Compound	Space group	Case	Theory	Remark	Result
monoclinic Sr6Te3SeS2	#12	-	r²SCAN+rVV10	-	bandgap pressure coefficient α_P -62.9 meV/GPa; theoretical dE_g/d ln V 2.71 eV; theoretical rate of change of the minimum vertical gap with the natural logarithm of volume 1.80 eV; incompressibility K 43.0 GPa
orthorhombic Ba3BAsS7	#62	T = 300 K	r²SCAN+rVV10	-	lattice thermal conductivity along the a axis 0.48 W/m·K; κ_ph ∥ b 0.64 W/m·K; κ_L,c 0.49 W/m·K
α-quartz silica	#154	arsenic–magnesium defect pair (As_Si–Mg_Si)	HSE06	the host may rearrange around Mg_Si(0)	association energy for neutral defects (positive means attraction) 4.07 eV
SmHO	P4/nmm	-	r2SCAN	-	mass per unit volume 6.78 g/cm3; decomposition energy ΔE_d (compound minus competing phases) 8 meV per atom
CuGaTeS	I212121	(110) surface, ending in CuGaTe2 over CuGaS2, from the bulk band edges	HSE06	-	VBM depth below vacuum 5.45 eV
monoclinic EuCu(SeO3)2	#15	-	r2SCAN	-	shortest Se–O bond length 1.69 angstrom; shortest Cu–O bond length 1.99 angstrom; shortest Eu–O bond length 2.49 angstrom
BaPdS2	-	(110)-oriented film, ~11 Å thick	HSEsol	-	theoretical lowest direct band-gap energy E_dir 1.486 eV
monoclinic IGZO (InGaZnO4)	#10	hafnium–zinc defect pair (Hf_In–Zn_Ga), alloy in an ordered configuration	HSE06	-	total magnetisation (charge state +1) 1 μB; total magnetisation (charge state 0) 0 μB